Computed values

Q: What does HSE06 hybrid DFT give for ThNF (R-3m)?
A: The magnetic moment per formula unit is 0.00 μB.

Task: estimate the TM result for Ru2CoNi3 (P3m1) (remark: another spin order may be lower).
Answer: magnetic moment per formula unit 3.25 μB

Q: What does r2SCAN meta-GGA give for Zr5Sn2Si (Cmcm)?
A: The magnetic moment per formula unit is 0.00 μB.

Task: estimate the r2SCAN meta-GGA result for Mn2Ni3Si (P63/mmc).
Answer: magnetic moment per formula unit 0.00 μB

Task: estimate the r2SCANh result for Ga20Sn4TeO40 (C2/m).
Answer: magnetic moment per formula unit 0.00 μB

Q: What does r2SCANh give for Ca6Cu6BiP5 (P-62m)?
A: The magnetic moment per formula unit is 0.00 μB.

Q: What does HSE12s give for DyCoSi3 (I4mm) (remark: other calculations of this phase find no net moment)?
A: The magnetic moment per formula unit is 4.61 μB.

Q: What does DFT-LDA give for LiMn3C (Pm-3m) (remark: other calculations of this phase find no net moment)?
A: The magnetic moment per formula unit is 5.78 μB.

Task: estimate the r2SCAN meta-GGA result for TlNiPu2S4 (Cmcm).
Answer: magnetic moment per formula unit 0.00 μB

Q: What does r2SCAN meta-GGA give for LaIr2Al9 (I41/amd)?
A: The magnetic moment per formula unit is 0.00 μB.

Q: What does r2SCAN+rVV10 give for PbSb (Cmcm)?
A: The magnetic moment per formula unit is 0.00 μB.

Q: What does r2SCAN meta-GGA give for Lu5Zr2TiN8 (P-3m1)?
A: The magnetic moment per formula unit is 0.00 μB.

Q: What does r2SCAN meta-GGA give for Zr6Co2Al (Immm)?
A: The magnetic moment per formula unit is 0.00 μB.

Q: What does r2SCAN meta-GGA give for Sn9Sb6OSe2 (Cm)?
A: The magnetic moment per formula unit is 0.00 μB.

Task: estimate the r2SCAN meta-GGA result for La12Cr5C15 (P-62m).
Answer: magnetic moment per formula unit 0.00 μB

Task: estimate the r2SCAN+rVV10 result for AlAs.
Answer: magnetic moment per formula unit 0.00 μB

Task: estimate the r2SCAN meta-GGA result for Ca3FeO5 (P63/mmc) (remark: the magnetic order is undecided).
Answer: magnetic moment per formula unit 0.00 μB

Task: estimate the rev-vdW-DF2 result for Sr4Ca2Se3Cl6 (P31m).
Answer: magnetic moment per formula unit 0.00 μB

Q: What does r2SCAN meta-GGA give for V4Mo2Al3 (C2/m)?
A: The magnetic moment per formula unit is 0.00 μB.

Q: What does TM give for Mn5HgSe3Te3 (P3m1) (remark: another spin order may be lower)?
A: The magnetic moment per formula unit is 24.84 μB.

Q: What does DFT-LDA give for CoCu (R-3m) (remark: other calculations of this phase find no net moment)?
A: The magnetic moment per formula unit is 1.40 μB.

Task: estimate the r2SCAN meta-GGA result for Ta3C (R-3m).
Answer: magnetic moment per formula unit 0.00 μB

Task: estimate the DFT (PBEsol) result for CsMnBr3 (Pm-3m).
Answer: magnetic moment per formula unit 0.00 μB

Task: estimate the DFT (PBEsol) result for Cu3NiS4 (I-42m).
Answer: magnetic moment per formula unit 0.00 μB